With r2SCAN, we obtain for the (10-10) surface of YAl2Ge2 in P-3m1 (ending in half a plane of Y over AlGe) an outer atoms move out from slab middle (Y) of -0.34 Å.
Calculations on ordered LaMg0.5Zn1.5Ge2 in P-4m2 with r2SCAN yield a unscreened plasma energy of free electrons of 3.96 eV, a least unscreened plasma energy over polarisations of 2.01 eV, a lowest plasmon of 14.01 eV, a sunlight absorbed by an opaque piece of 42 %, a daylight through a 10 nm film of 18 % and a width of hyperbolic range of 0.00 eV.
Calculations on MnFeAl in P63/mmc (double counting: fixed, bands: r2scan, kelvin: 600) with r2SCAN+DMFT at 600 K with a fixed double counting, paramagnetic yield a paramagnet's gap by DMFT of 0.0 eV, a lasting local moment by DMFT of 2.97 μB and a largest instantaneous local moment along one axis by DMFT of 3.26 μB.
With r2SCAN, we obtain for Y6As3PSe2 in C2/m an elastic constant (C11) of 188 GPa, an elastic constant (C12) of 29.0 GPa, an elastic constant (C13) of 32.9 GPa, an elastic constant (C22) of 157 GPa, an elastic constant (C23) of 67.3 GPa and an elastic constant (C33) of 150 GPa.